MgCl₂ (P4₂/mnm, #136) / DFT-r2SCAN / conventional cell volume: 131.3 Å³ / number of atoms in the cell: 6
BaMg₃La₂ (P4/mmm, #123) / DFT-HSE06 / cell volume: 208.0 Å³ / number of formula units Z: 1
Pd (Fm-3m) / DFT-PBE / unit-cell volume: 61.23 Å³ / number of atoms in the cell: 4 / volume per atom: 15.31 Å³
NaCaYSe₃ (Imm2, #44) / r2SCAN+rVV10 / volume of the conventional unit cell (Z = 2): 301.3 Å³
CaRu₂Sn₂B (P4/mmm, #123) / DFT-r2SCAN / volume of the conventional unit cell (Z = 1): 110.4 Å³ / volume per atom: 18.40 Å³
Mg7Au (Im-3m) / DFT-r2SCAN / cell volume: 326.9 Å³ / number of atoms in the cell: 16
Ti2W2C3 (C2/m) / DFT-r2SCAN / unit cell volume: 157.4 Å³ / number of formula units Z: 2
Ba2YMoO6 (C2/m) / r2SCAN+U / volume of the unit cell (40 atoms): 595.6 Å³ / volume per atom: 14.89 Å³